Computed values

| compound | symmetry | functional | plasma energy [eV] | square root of the mean-square Fermi velocity [×10⁵ m/s] | bulk resistivity × electron mean free path [×10⁻¹⁶ Ω m²] | lowest free-carrier plasma energy [eV] | ħω_p (max) [eV] | resistivity × MFP along the best axis [×10⁻¹⁶ Ω m²] |
|---|---|---|---|---|---|---|---|---|
| SmCoC2 | Amm2 | r2SCAN | 2.05 | 2.51 | 30.9 | 1.99 | 2.15 | 25.8 |